DFT results

When Ga2SSe2 (Imm2) is calculated with PET-OMat-S (machine-learned potential), the unit cell volume (Z = 2) is 253.8 Å³.
When the beryllium silver tin oxide BeAg2SnO4 (I-4) is calculated with DFT-r2SCAN, the unit cell volume (16 atoms) is 207.0 Å³.
When the calcium iron lead carbide Ca2Fe2Pb2C (C2/m) is calculated with PET-OMAD-S (machine-learned potential), the unit cell volume (14 atoms) is 275.0 Å³ and the volume per atom is 19.64 Å³.
When the manganese silicide Mn5Si3 (P6_3/mcm) is calculated with DFT-PBE, the unit cell volume (Z = 2) is 180.5 Å³.
We ran DFT-PBEsol on Ag2Sb2Se3S3 (Cm) and found that its unit cell volume is 448.7 Å³ and its number of formula units Z is 2.
We ran DFT-PBEsol on intermetallic Ru5Pt (P-6m2) and found that its unit cell volume (6 atoms) is 81.58 Å³.
We ran PET-OMat-S (machine-learned potential) on NaLi2Sc3N3Cl3 (Cm) and found that its unit cell volume (24 atoms) is 367.1 Å³ and its volume per atom is 15.30 Å³.
We ran r2SCAN+rVV10 on rubidium hexachloroplumbate (Fm-3m) and found that its unit cell volume (36 atoms) is 1039 Å³.
We ran PET-OMAD-S (machine-learned potential) on cobalt digermanide (Cmce) and found that its unit cell volume is 335.3 Å³, its number of formula units Z is 8 and its volume per atom is 13.97 Å³.
When intermetallic TaMoRu3Ir3 (P-6m2) is calculated with OFR2, the unit cell volume is 114.4 Å³, the number of atoms in the cell is 8 and the volume per atom is 14.29 Å³.
When ordered PtS0.5Se1.5 (Pm) is calculated with PBE+D3(BJ), the unit cell volume is 114.9 Å³ and the number of atoms in the cell is 6.
When the strontium niobium iron sulfide Sr3NbFe2S9 (P-3m1) is calculated with DFT-PBEsol, the unit cell volume (Z = 1) is 300.1 Å³ and the volume per atom is 20.01 Å³.